Computed values

[r2SCAN] orthorhombic Pd3Pb2As (Cmc2_1, No. 36): mean Bader basin volume V_Bader of Pd = 18.5 Å³, mean Bader basin volume V_Bader of Pb = 23.7 Å³, mean Bader basin volume V_Bader of As = 17.9 Å³
[r2SCAN] V3Cr3B8 (Pmm2): mean Bader basin volume V_Bader of V = 8.0 Å³, mean Bader basin volume V_Bader of Cr = 9.0 Å³, mean Bader basin volume V_Bader of B = 7.9 Å³
[r2SCAN] orthorhombic Mn5Ru6Ga (Cmmm, No. 65): mean Bader basin volume V_Bader of Mn = 10.0 Å³, mean Bader basin volume V_Bader of Ru = 16.6 Å³, mean Bader basin volume V_Bader of Ga = 11.4 Å³
[r2SCAN+rVV10] monoclinic PdSiTe4 (C2/m, No. 12): mean Bader basin volume V_Bader of Pd = 17.6 Å³, mean Bader basin volume V_Bader of Si = 13.8 Å³, mean Bader basin volume V_Bader of Te = 31.4 Å³
[r2SCAN] clinopyroxene CaMgGe2O6: mean Bader basin volume V_Bader of Ca = 11.2 Å³, mean Bader basin volume V_Bader of Mg = 5.0 Å³, mean Bader basin volume V_Bader of Ge = 8.0 Å³, mean Bader basin volume V_Bader of O = 15.0 Å³
[r2SCAN] hexagonal ZrTaGaC (P-6m2, No. 187): mean Bader basin volume V_Bader of Zr = 13.6 Å³, mean Bader basin volume V_Bader of Ta = 14.1 Å³, mean Bader basin volume V_Bader of Ga = 21.3 Å³, mean Bader basin volume V_Bader of C = 12.5 Å³
[r2SCAN+U] K3Sr2MoO6 (C2/m): mean Bader basin volume V_Bader of K = 19.0 Å³, mean Bader basin volume V_Bader of Sr = 16.8 Å³, mean Bader basin volume V_Bader of Mo = 9.9 Å³, mean Bader basin volume V_Bader of O = 15.6 Å³
[r2SCAN+U] orthorhombic RbZrVF7 (Cmcm, No. 63): mean Bader basin volume V_Bader of Rb = 26.3 Å³, mean Bader basin volume V_Bader of Zr = 9.5 Å³, mean Bader basin volume V_Bader of V = 10.3 Å³, mean Bader basin volume V_Bader of F = 15.0 Å³
[r2SCAN] monoclinic KBeCmF6 (P2_1/m, No. 11): mean Bader basin volume V_Bader of K = 19.6 Å³, mean Bader basin volume V_Bader of Be = 1.3 Å³, ⟨V_Bader⟩(Cm) = 16.2 Å³, mean Bader basin volume V_Bader of F = 14.8 Å³
[r2SCAN+U] monoclinic Ba2Cu2RuO6 (Cm, No. 8): mean Bader basin volume V_Bader of Ba = 22.6 Å³, mean Bader basin volume V_Bader of Cu = 11.9 Å³, mean Bader basin volume V_Bader of Ru = 10.0 Å³, mean Bader basin volume V_Bader of O = 12.8 Å³
[r2SCAN] Ba2LuReO6 (Fm-3m): mean Bader basin volume V_Bader of Ba = 22.1 Å³, mean Bader basin volume V_Bader of Lu = 11.3 Å³, mean Bader basin volume V_Bader of Re = 10.0 Å³, mean Bader basin volume V_Bader of O = 13.0 Å³
[r2SCAN] CaMg6Ag4 (P-6m2): mean Bader basin volume V_Bader of Ca = 17.2 Å³, mean Bader basin volume V_Bader of Mg = 8.5 Å³, mean Bader basin volume V_Bader of Ag = 42.1 Å³
[r2SCAN+rVV10] orthorhombic C4H8Cl3MnN (Cmc2_1, No. 36): mean Bader basin volume V_Bader of N = 10.8 Å³, mean Bader basin volume V_Bader of H = 5.3 Å³, mean Bader basin volume V_Bader of Mn = 11.1 Å³, mean Bader basin volume V_Bader of C = 10.9 Å³, mean Bader basin volume V_Bader of Cl = 30.1 Å³
[r2SCAN] tetragonal Nb8Au (I4/mmm, No. 139): mean Bader basin volume V_Bader of Nb = 17.3 Å³, mean Bader basin volume V_Bader of Au = 22.8 Å³
[r2SCAN] KYW2O8 (C2/c): mean Bader basin volume V_Bader of K = 18.4 Å³, mean Bader basin volume V_Bader of Y = 12.2 Å³, mean Bader basin volume V_Bader of W = 9.2 Å³, mean Bader basin volume V_Bader of O = 13.6 Å³
[r2SCAN+rVV10] Na3CeSc3Se8 (R-3m): mean Bader basin volume V_Bader of Na = 9.5 Å³, mean Bader basin volume V_Bader of Ce = 18.9 Å³, mean Bader basin volume V_Bader of Sc = 10.8 Å³, mean Bader basin volume V_Bader of Se = 36.2 Å³
[r2SCAN] La2Ru2Ga3 (P-1): mean Bader basin volume V_Bader of La = 22.5 Å³, mean Bader basin volume V_Bader of Ru = 21.8 Å³, mean Bader basin volume V_Bader of Ga = 18.1 Å³
[r2SCAN] orthorhombic Pt2AgIn (Cmmm, No. 65): mean Bader basin volume V_Bader of Pt = 19.0 Å³, mean Bader basin volume V_Bader of Ag = 14.8 Å³, mean Bader basin volume V_Bader of In = 14.2 Å³
[r2SCAN+rVV10] monoclinic CuHgUI6 (C2, No. 5): mean Bader basin volume V_Bader of Cu = 16.3 Å³, mean Bader basin volume V_Bader of Hg = 27.2 Å³, mean Bader basin volume V_Bader of U = 22.9 Å³, mean Bader basin volume V_Bader of I = 45.0 Å³
[r2SCAN+rVV10] monoclinic Ag2GaTe3 (Cc, No. 9): mean Bader basin volume V_Bader of Ag = 24.5 Å³, mean Bader basin volume V_Bader of Ga = 18.3 Å³, mean Bader basin volume V_Bader of Te = 37.9 Å³
[r2SCAN+U] LaMn7O12 (C2/m): mean Bader basin volume V_Bader of La = 16.2 Å³, mean Bader basin volume V_Bader of Mn = 8.2 Å³, mean Bader basin volume V_Bader of O = 11.4 Å³
[r2SCAN] orthorhombic CaMg6Cu6 (Immm, No. 71): mean Bader basin volume V_Bader of Ca = 14.5 Å³, mean Bader basin volume V_Bader of Mg = 7.8 Å³, mean Bader basin volume V_Bader of Cu = 26.0 Å³
[r2SCAN] Sc3RuPt2Ge3 (Amm2): mean Bader basin volume V_Bader of Sc = 10.7 Å³, mean Bader basin volume V_Bader of Ru = 19.5 Å³, mean Bader basin volume V_Bader of Pt = 22.4 Å³, mean Bader basin volume V_Bader of Ge = 18.1 Å³
[r2SCAN+U] KTlPuCl6 (Cc): mean Bader basin volume V_Bader of K = 23.0 Å³, mean Bader basin volume V_Bader of Tl = 32.4 Å³, mean Bader basin volume V_Bader of Pu = 18.0 Å³, mean Bader basin volume V_Bader of Cl = 33.0 Å³